Simulation summary

compound & functional & result \\
\hline
Fm-3m CaS(100) on Fd-3m Ge(100) & r2SCAN+rVV10 with HSE06 band edges & valence-band offset (CaS minus Ge) -2.62 eV; conduction-band offset (CaS minus Ge) 0.103 eV \\
MgPSe₃(0001)/YOF(0001) junction & r2SCAN+rVV10 with HSE06 band edges & valence-band offset (MgPSe₃ minus YOF) 0.53 eV; conduction-band offset (MgPSe₃ minus YOF) -3.13 eV \\
CaMoO₄(112)/hexagonal CdS(112̄0) junction & r2SCAN+rVV10 with HSE06 band edges & valence-band offset (CaMoO₄ minus CdS) -2.13 eV; conduction-band offset (CaMoO₄ minus CdS) 0.50 eV \\
AlGa₃N₄(010) [wurtzite (11-20)]/MoSe₂(0001) junction & r2SCAN+rVV10 with HSE06 band edges & valence-band offset (AlGa₃N₄ minus MoSe₂) -0.956 eV; conduction-band offset (AlGa₃N₄ minus MoSe₂) 1.38 eV \\